First-principles data

Crystal & Space group & Functional & Remark & Result \\
\hline
rhombohedral Bi$_8$Se$_3$ & R-3m & r2SCAN+rVV10 & - & elastic constant (C11) 82.9 GPa; elastic constant (C12) 27.9 GPa; elastic constant (C13) 26.4 GPa; elastic constant (C33) 36.2 GPa; elastic constant (C44) 22.8 GPa; elastic constant (C14) -12.5 GPa \\
YbFeB4 & Pbam & DFT-r2SCAN & - & elastic constant (C11) 504 GPa; elastic constant (C12) 71.1 GPa; elastic constant (C13) 70.5 GPa; elastic constant (C22) 502 GPa; elastic constant (C23) 69.1 GPa; elastic constant (C33) 348 GPa \\
YNi4Zn & Cmmm & DFT-r2SCAN & - & elastic constant (C11) 244 GPa; elastic constant (C12) 103 GPa; elastic constant (C13) 105 GPa; elastic constant (C22) 237 GPa; elastic constant (C23) 88.6 GPa; elastic constant (C33) 284 GPa \\
orthorhombic Cu$_{11}$Sb$_3$ & Amm2 & DFT-r2SCAN & - & elastic constant (C11) 191 GPa; elastic constant (C12) 102 GPa; elastic constant (C13) 107 GPa; elastic constant (C22) 165 GPa; elastic constant (C23) 90.1 GPa; elastic constant (C33) 134 GPa \\
orthorhombic POCl$_3$ & Pnma & r2SCAN+rVV10 & - & elastic constant (C44) 9.0 GPa; elastic constant (C55) 9.1 GPa; elastic constant (C66) 7.3 GPa \\
trigonal BaIrSbO$_6$ & P312 & DFT-r2SCAN & - & elastic constant (C11) 202 GPa; elastic constant (C12) 110 GPa; elastic constant (C13) 53.7 GPa; elastic constant (C33) 103 GPa; elastic constant (C44) 32.9 GPa; elastic constant (C15) 15.1 GPa \\
Y5S7 & C2/m & DFT-r2SCAN & - & elastic constant (C11) 132 GPa; elastic constant (C12) 53.5 GPa; elastic constant (C13) 59.1 GPa; elastic constant (C22) 159 GPa; elastic constant (C23) 44.3 GPa; elastic constant (C33) 133 GPa \\
orthorhombic Sr$_2$CuGe$_3$ & Fmmm & DFT-r2SCAN & - & elastic constant (C44) 34.8 GPa; elastic constant (C55) 57.3 GPa; elastic constant (C66) 34.8 GPa \\
Sm3Cu4Ge4 & Immm & DFT-r2SCAN & - & elastic constant (C44) 51.4 GPa; elastic constant (C55) 70.9 GPa; elastic constant (C66) 85.0 GPa \\
monoclinic Y$_3$Zn$_2$Al$_4$ & C2/m & DFT-r2SCAN & - & elastic constant (C44) 74.0 GPa; elastic constant (C55) 43.8 GPa; elastic constant (C66) 72.7 GPa; elastic constant (C15) -17.1 GPa; elastic constant (C25) 7.2 GPa; elastic constant (C35) -23.7 GPa \\
trigonal CrTiAsO$_6$ & P-31c & r2SCAN+U & - & elastic constant (C11) 412 GPa; elastic constant (C12) 167 GPa; elastic constant (C13) 126 GPa; elastic constant (C33) 281 GPa; elastic constant (C44) 130 GPa; elastic constant (C15) 12.0 GPa \\
monoclinic C$_{16}$H$_{14}$BN$_6$Tl & P2$_1$ & r2SCAN+rVV10 & - & elastic constant (C11) 16.8 GPa; elastic constant (C12) 11.5 GPa; elastic constant (C13) 13.4 GPa; elastic constant (C22) 14.4 GPa; elastic constant (C23) 11.3 GPa; elastic constant (C33) 15.6 GPa \\
triclinic ZnGaAlTeSe$_3$ & P1 & r2SCAN+rVV10 & - & elastic constant (C11) 65.3 GPa; elastic constant (C12) 31.6 GPa; elastic constant (C13) 35.3 GPa; elastic constant (C22) 63.5 GPa; elastic constant (C23) 35.0 GPa; elastic constant (C33) 68.5 GPa \\
monoclinic Ca$_2$Pd$_2$Sb & C2/c & DFT-r2SCAN & - & elastic constant (C44) 29.8 GPa; elastic constant (C55) 30.4 GPa; elastic constant (C66) 32.9 GPa; elastic constant (C15) -10.8 GPa; elastic constant (C25) 3.2 GPa; elastic constant (C35) -8.0 GPa \\
monoclinic Zn$_4$V$_2$O$_9$ & P2$_1$ & DFT-r2SCAN & - & elastic constant (C46) -1.4 GPa \\
AgCo2Se4 & Fd-3m & DFT-r2SCAN & - & elastic constant (C11) 122 GPa; elastic constant (C12) 77.5 GPa; elastic constant (C44) 25.2 GPa \\
monoclinic Ag$_2$PdF$_4$ & P2$_1$/c & DFT-r2SCAN & - & elastic constant (C44) 17.9 GPa; elastic constant (C55) 14.0 GPa; elastic constant (C66) 16.0 GPa; elastic constant (C15) 5.1 GPa; elastic constant (C25) 0.5 GPa; elastic constant (C35) 11.7 GPa \\
orthorhombic K$_2$AgSbS$_4$ & Pnn2 & r2SCAN+rVV10 & - & elastic constant (C44) 11.0 GPa; elastic constant (C55) 13.2 GPa; elastic constant (C66) 17.3 GPa \\
hexagonal TiS$_2$ & P6$_3$/mmc & r2SCAN+rVV10 & elastically unstable & elastic constant (C11) 142 GPa; elastic constant (C12) 28.5 GPa; elastic constant (C13) 6.3 GPa; elastic constant (C33) 30.8 GPa; elastic constant (C44) -5.1 GPa \\
orthorhombic Nb$_2$VGe$_6$ & C222 & DFT-r2SCAN & - & elastic constant (C11) 286 GPa; elastic constant (C12) 60.5 GPa; elastic constant (C13) 67.9 GPa; elastic constant (C22) 272 GPa; elastic constant (C23) 67.8 GPa; elastic constant (C33) 355 GPa \\
tetragonal BaCu$_2$P$_2$ & I4/mmm & DFT-r2SCAN & - & elastic constant (C11) 151 GPa; elastic constant (C12) 21.8 GPa; elastic constant (C13) 57.3 GPa; elastic constant (C33) 81.9 GPa; elastic constant (C44) 47.2 GPa; elastic constant (C66) 31.2 GPa \\
monoclinic La$_2$Ag$_3$Zn & Cm & DFT-r2SCAN & - & elastic constant (C11) 76.9 GPa; elastic constant (C12) 52.8 GPa; elastic constant (C13) 43.7 GPa; elastic constant (C22) 105 GPa; elastic constant (C23) 51.3 GPa; elastic constant (C33) 73.1 GPa \\
monoclinic CuInZrS$_3$ & P2$_1$/m & DFT-r2SCAN & - & elastic constant (C11) 42.7 GPa; elastic constant (C12) 18.0 GPa; elastic constant (C13) 34.2 GPa; elastic constant (C22) 109 GPa; elastic constant (C23) 28.0 GPa; elastic constant (C33) 77.5 GPa \\
monoclinic Y$_2$Mo$_4$O$_{15}$ & P2$_1$/c & DFT-r2SCAN & - & elastic constant (C11) 75.6 GPa; elastic constant (C12) 30.1 GPa; elastic constant (C13) 21.0 GPa; elastic constant (C22) 109 GPa; elastic constant (C23) 47.2 GPa; elastic constant (C33) 68.6 GPa \\